Computed values

Hf5ZrCo6 (#71) by r2SCAN -> states at the Fermi level 0.41 per eV per atom
SrPtSn2 (#71) by r2SCAN -> states at the Fermi level 0.35 per eV per atom
CrFeB3 (Cmcm) by r2SCAN -> states at the Fermi level 0.30 per eV per atom
Rb2TlUTe4 (P2/m) by r2SCAN+rVV10 -> states at the Fermi level 0.46 per eV per atom